Calculated properties

HSE run on K3Cu2HgF9 [P-3m1, trigonal] finished: sizes of the largest moments within atomic spheres (Cu) = 0.85 μB
HSE run on BaAlF6 [R-3m, rhombohedral] finished: sizes of the largest moments within atomic spheres (F) = 0.16 μB